DFT (r2SCAN) run on LaCuZn2Al (space group Imm2) finished: La 5d projected DOS at the Fermi level (states/eV per La atom) = 1.34, La 4f projected DOS at the Fermi level (states/eV per La atom) = 0.091, Cu 3d projected DOS at the Fermi level (states/eV per Cu atom) = 0.13, Zn 3d projected DOS at the Fermi level (states/eV per Zn atom) = 0.015, Al 3p projected DOS at the Fermi level (states/eV per Al atom) = 0.67
DFT (r2SCAN) run on Pd5Bi (space group C2/m) finished: bulk modulus B = 155 GPa
hybrid DFT (HSE06) run on HgTlCl (space group P4/nmm), (100) slab, 6.5 Å film finished: surface ionisation energy = 5.69 eV
DFT (r2SCAN) run on Fe2Co2Ni (space group I4mm), (110) slab, 6.9 Å film finished: total magnetic moment per atom = 2.07 Bohr magnetons per atom
DFT (r2SCAN) run on TaNi2Ir (space group Amm2) finished: λ at the reflectance dip = 400 nm, reflectivity at the dip = 56 %
DFT (r2SCAN) run on Pt2In3 (space group P-3m1), -3% uniaxial strain along [11-20] finished: lattice constant a = 4.581 angstrom, cell parameter along the c axis = 5.639 angstrom, crystallographic density Dx = 12.18 g/cc, average distance from each atom to its closest neighbor = 2.740 angstrom, minimum first-shell coordination distance d_min of Pt = 2.734 angstrom, longest Pt–neighbour distance in the first coordination sphere = 3.307 angstrom [expt.: unstrained Pt2In3 (D5_13, P-3m1): a = 4.53, c = 5.51 Å]
DFT (r2SCAN) run on Co6RhIr (space group P-6m2) finished: ΔHf = 0.01 eV per atom
DFT (r2SCAN) run on niobium(II) sulfide (space group P-6m2), (21-31) slab, terminated by Nb over S finished: electron work function = 4.40 eV
DFT (r2SCAN) run on ScNbRuRh (space group F-43m) finished: DOS(EF) = 0.77 per eV per atom
DFT (r2SCAN) run on Nd10S19 (space group P42/n) finished: shear modulus = 44.9 GPa, modulus of elasticity in tension = 114 GPa, Poisson's ratio (μ) = 0.27, crystallographic density Dx = 5.22 g/cc, bulk modulus under hydrostatic loading = 82.2 GPa, universal anisotropy index A^U = 0.13
r2SCAN with the coupling to phonons run on Cu2ZrGa (space group P63/mmc) finished: r2SCAN electronic specific heat coefficient γ, including any spin-orbit correction = 6.10 mJ/(mol K²)
r2SCAN+U run on AgCr(PO4)2 (space group P-1) finished: Ag root mean square displacement (1D RMSD) at 0 K = 0.043 angstrom, Cr root mean square displacement (1D RMSD) at 0 K = 0.037 angstrom, P root mean square displacement (1D RMSD) at 0 K = 0.040 angstrom, O root mean square displacement (1D RMSD) at 0 K = 0.057 angstrom
DFT (r2SCAN) run on V3MnAl2 (space group P4mm) finished: average Bader volume of V = 13.5 Å^3, average Bader volume of Mn = 16.2 Å^3, average Bader volume of Al = 14.4 Å^3
DFT (r2SCAN) run on AgGaP2O7 (space group P21/c) finished: ΔHf = -2.05 eV per atom
DFT (r2SCAN) run on geikielite (MgTiO3) (space group R-3), (01-12) surface, ending in O over O and MgTi finished: calculated band gap at the surface = 3.61 eV
hybrid DFT (HSE06) run on MnCo4 (space group I4/m) finished: calculated bandgap energy = 0.00 eV
r2SCAN+U run on Mn3Fe4V6O24 (space group P-1) finished: total magnetic moment per atom = 0.00 Bohr magnetons per atom
r2SCAN+rVV10 run on Ir(001) on MgF2(101) (remark: this method failed a lab check: a work of adhesion's change between two substrates) finished: ideal work of separation (W_sep) = 0.720 J m-2, work of adhesion (capped at twice the metal surface energy) = 0.716 J m-2, contact angle = 143 deg
DFT (r2SCAN) run on HfCr2Al5 (space group I4/mmm) finished: main component Vzz of the EFG tensor at Hf = 0.12 ×10²¹ V/m², magnitude of CQ(Hf) = 9.94 MHz, main component Vzz of the EFG tensor at Cr = 4.29 ×10²¹ V/m², asymmetry parameter η of the Cr EFG tensor = 0.00
r2SCAN with HSE06 band edges run on Mg2Si2As3P (space group C2), silicon on the magnesium site (SiMg), in the growth that favours it most finished: E_f(q = +2, EF = E_VBM) = -0.41 eV, E_f(q = 0, EF = E_VBM) = 2.08 eV, E_f(q = -1, EF = E_VBM) = 4.21 eV, E_f(q = -2, EF = E_VBM) = 6.51 eV
r2SCAN+rVV10 run on NaTmS2(10-11) (R-3m)/Y2O3(110) (Ia-3) interface finished: separation work = 1.14 J m-2, shortest interatomic distance across the interface = 2.17 angstrom, interfacial dipole shift = 1.35 eV
r2SCAN+U run on Rb2ZnCoF6 (space group Fm-3m) finished: occupation n_2p per F atom = 5.8, occupied F 2p band centre relative to the VBM = -3.26 eV
DFT (r2SCAN) run on SrIrZn2 (space group R3m) finished: average Bader volume of Sr = 21.3 Å^3, average Bader volume of Ir = 30.0 Å^3, average Bader volume of Zn = 18.5 Å^3
DD-RSH-CAM run on LaGaOS2 (space group Pbcm), O vacancy (remark: further charges may be stable) finished: trap level Et − Ev (0/-2) = 3.08 eV, trap depth Ec − Et (0/-2) = 0.34 eV
DFT (r2SCAN) run on PaUS4 (space group I41/amd) finished: ρ × λ (worst axis) = 234 ×10⁻¹⁶ Ω m², charge-current spin polarization Pj = 100 %
DFT (r2SCAN) run on ScHf5Fe6 (space group Immm) finished: total magnetic moment per atom = 0.00 Bohr magnetons per atom
hybrid DFT (HSE06) run on CsUNpO6 (space group Imma) finished: calculated bandgap energy = 2.88 eV
r2SCAN+rVV10 run on amorphous zirconium aluminum oxynitride (Zr0.95Al0.05O1.486N0.326) (remark: a learned potential made the glass) finished: dens. = 5.516 g/cc, modulus of elasticity in tension = 144.644 GPa, avg. CN of cations = 6.355, mean nearest-neighbour bond distance = 2.135 angstrom, formation energy E_f = -3.243 eV per atom
PBEsol + spin-orbit coupling run on BaPt (space group P63/mmc) finished: ħω_p,a = 2.0 eV, c-axis plasma frequency = 2.0 eV
DFT (r2SCAN) run on Zr3Se4 (space group Cmmm) finished: average Bader volume of Zr = 14.5 Å^3, average Bader volume of Se = 28.3 Å^3
hybrid DFT (HSE06) run on H-type lanthanum pyrosilicate, oxygen-site vacancy (VO), site 2i at 0.06 0.98 0.15 (remark: further charges may be stable) finished: emission FWHM at room temperature for electron capture in charge state +1 = 0.79 eV
r2SCAN+rVV10 run on Na3InBr4 (space group P2/c) finished: E_hull = 40 meV atom⁻¹, cohesive energy per atom = 2.99 eV per atom, crystallographic density Dx = 3.69 g/cc